Computed values

When TlAg2CaCl8 (space group P2/m) is calculated with r2SCAN+rVV10, the Ag-site μ_spin magnitude (incl. SOC) is 0.18 μB.
We ran r2SCAN+rVV10 on Rh(110)/MoS2 monolayer and found that its ideal work of separation (unrelaxed) is 1.994 J/m2, its interlayer distance is 2.123 Å and its WF of the contact is 4.477 eV.
When interstitial Se in ScSbSe3 (space group R3m) (at the chemical potential limit most favorable to the defect) is calculated with r2SCAN+rVV10 with HSE06 band edges (remark: further charges may be stable), the formation energy at the VBM for charge state 0 is 1.69 eV and the formation energy at the VBM for charge state -2 is 2.42 eV.
When CeSrSiO5 (space group C2/c) is calculated with r2SCAN, the V/N is 14.9 Å³ per atom.
When InSbS3 (space group Pnma) is calculated with r2SCAN+rVV10, the wavenumber shift per unit pressure of the highest-lying mode is -2.1 cm-1/GPa, the Grueneisen coefficient of the highest-lying vibrational mode is -0.22, the minimum of −∂ln ω_i/∂ln V over modes with ω_i ≥ 50 cm-1 is -0.74 and the bulk modulus B is 33 GPa.
We ran r2SCAN on Zr3O3N2 (space group Cmc2_1) and found that its energy separation ΔE to the next valence band is 0.24 eV.
When Sr2Cu5Al5 (space group Pmmm) is calculated with r2SCAN, the (ρλ)_max (worst transport axis) is 16.0 ×10⁻¹⁶ Ω m².
When Ti2ScN3 (space group Immm) is calculated with r2SCAN+DMFT at 600 K, the relative DMFT spectral weight of the magnetic ions at the poorer gap edge (taken as 0 for no gap or a gap set by a wide band) is 0.00 %.